Computed values

Task: estimate the HSE06 result for a Mg–vacancy defect pair (Mg_Ti–V_O) in anatase TiO2.
Answer: M_tot (q = 0) 0 μ_B

Task: estimate the HSE06 result for an O-site vacancy (V_O) in theta-Al2O3.
Answer: M_tot (q = +2) 0 μ_B, M_tot (q = 0) 0 μ_B and M_tot (q = -1) 1 μ_B